At the DFT (r2SCAN) level, tetragonal Cr2HoSi2 (space group I4/mmm, tetragonal) shows an average frequency weighted by the Ho partial VDOS of 109 1/cm, an average frequency weighted by the Cr partial VDOS of 213 1/cm and an average frequency weighted by the Si partial VDOS of 314 1/cm.
At the DFT (r2SCAN) level, orthorhombic MgO3Zn2 (space group Imm2, orthorhombic) shows an average frequency weighted by the Mg partial VDOS of 361 1/cm, an average frequency weighted by the Zn partial VDOS of 185 1/cm and an average frequency weighted by the O partial VDOS of 453 1/cm.
According to DFT (r2SCAN), Mo6Co7 (space group R-3m) has an average frequency weighted by the Mo partial VDOS of 154 1/cm and an average frequency weighted by the Co partial VDOS of 214 1/cm.
At the DFT (r2SCAN) level, Bi10Mo3O24 (space group C2) shows an average frequency weighted by the Bi partial VDOS of 104 1/cm, an average frequency weighted by the Mo partial VDOS of 279 1/cm and an average frequency weighted by the O partial VDOS of 382 1/cm.
At the DFT (r2SCAN) level, antifluorite Na2S (space group Fm-3m, cubic) shows an average frequency weighted by the Na partial VDOS of 169 1/cm and an average frequency weighted by the S partial VDOS of 187 1/cm.
According to r2SCAN+U, cubic Mn7O12Sr has a mean phonon frequency of 341 1/cm, a first-moment Debye temperature of 654 K, a width of the widest forbidden frequency range between phonon bands of 0 1/cm, a zero-point vibrational energy of 63.4 meV per atom and a heat capacity per unit mass at constant volume and 298 K of 0.591 kJ/(kg K).
According to r2SCAN+rVV10, AlPoBr (space group P21/c) has an average frequency weighted by the Al partial VDOS of 284 1/cm, an average frequency weighted by the Po partial VDOS of 76 1/cm and an average frequency weighted by the Br partial VDOS of 90 1/cm.
At the DFT (r2SCAN) level, BaCaF2 (space group R-3m) shows an average frequency weighted by the Ba partial VDOS of 91 1/cm, an average frequency weighted by the Ca partial VDOS of 152 1/cm and an average frequency weighted by the F partial VDOS of 217 1/cm.